| crystal | space group | case | experiment | theory | result |
|---|---|---|---|---|---|
| triclinic Bi1 Cu1 F8 Na2 | P-1, no. 2 | - | - | r²SCAN+U | magnitude of m_s(Cu) with SOC 0.75 μB |
| trigonal Bi1 Sb2 Y3 | P-3m1, no. 164 | - | - | DFT-HSE06 | calculated bandgap energy 0.00 eV |
| ScB2(10-11) on top of RbI(110) | - | - | - | r²SCAN+rVV10 | minimum interfacial distance 2.95 Å; interfacial dipole shift 1.31 eV |
| VNiRhZn | P4mm | - | - | r²SCAN + SOC | V orbital magnetic moment (spin quantization axis along c) 0.003 μB; Rh orbital magnetic moment (spin quantization axis along c) -0.010 μB; m_L(Ni) with spins along the a direction 0.031 μB |
| hexagonal BN | - | K diffusing interstitially, q=+1 | - | DFT-r2SCAN | 2D migration barrier in the (0 0 1) plane 0.16 eV |
| Ta3Cu2 | I4/mmm | at 4 GPa | - | EAM (force field) | volume 15.3 Å3/atom |
| AlGaSb (56.25% Al)/AlSb heterostructure, (001) orientation, at the in-plane lattice constant of AlSb | - | - | - | HSE06 + SOC | conduction band offset (AlSb relative to Al0.5625Ga0.4375Sb) 0.104 eV; valence band offset (Al0.5625Ga0.4375Sb relative to AlSb) 0.227 eV; calculated E_g(Al0.5625Ga0.4375Sb) 1.212 eV; calculated E_g(AlSb) 1.543 eV |
| monoclinic Ge1 O3 Tl2 | C2/c, no. 15 | (11-1) slab | - | DFT-r2SCAN | specific surface energy 0.22 J m-2 |
| 1T-TiS2 | P-3m1, no. 164 | - | cohesive energy = 4.94 eV per atom (heats of formation), density = 3.22 g/cm³ (approximate) | r²SCAN+rVV10 | energy above the hull (EAH) 0.0 meV per atom; cohesive energy (E_coh) 5.20 eV per atom; ρ 3.21 g/cm^3 |
| CaLaCuSeS2 | Cmcm | - | - | DFT-r2SCAN | zz component of the Se electric-field-gradient tensor in its principal axis system -9.39 ×10²¹ V/m²; EFG asymmetry (Se) 0.81; zz component of the S electric-field-gradient tensor in its principal axis system 4.64 ×10²¹ V/m²; EFG asymmetry (S) 0.02; modulus of the sulfur nuclear quadrupole coupling e²Qq/h 7.78 MHz; S NQR frequency ν_NQR (highest line) 3.89 MHz |
| orthorhombic S1 Zr2 | Pnnm, no. 58 | - | - | DFT-r2SCAN | d_NN(Zr–S) 2.63 Å |
| cubic Mg1 Pd1 Sc1 Sn1 | F-43m, no. 216 | - | - | HISS | density of states within about 0.2 eV of the Fermi energy 0.353 states/eV per atom |